{"compound": "(0001) Mn₂CrSbO₆ surface", "space_group": "R3, No. 146", "method": "r²SCAN+U", "surface energy [J m⁻²]": 0.8}
{"compound": "Sr-Mg-Pt-Ga compound Sr₂MgPt₃Ga₄", "space_group": "P-4m2, No. 115", "method": "r2SCAN", "(ρλ)_max (worst transport axis) [×10⁻¹⁶ Ω m²]": 29.6}
{"compound": "cesium calcium manganese iodide (Cs₂CaMnI₆)", "space_group": "P-3m1, No. 164", "method": "r²SCAN+U+rVV10", "convex hull distance ΔE_hull [meV atom⁻¹]": 13, "density ρ [g/cm^3]": 4.42, "spin-orbit-corrected formation energy per atom [eV atom⁻¹]": -1.529}
{"compound": "copper oxide (CuO)", "space_group": "Cmce, No. 64", "system": "keeping the SnO lattice", "method": "rev-vdW-DF2", "density of states N(E) averaged over approximately E_F ± 0.4 eV [states/eV per atom]": 1.021, "spin polarization P close to the Fermi level [%]": -32.20, "largest local magnetic moment (spin contribution) [μ_B]": 0.511, "measured": "unstrained CuO (monoclinic, C2/c): ordered moment 0.6 μB (for Cu)"}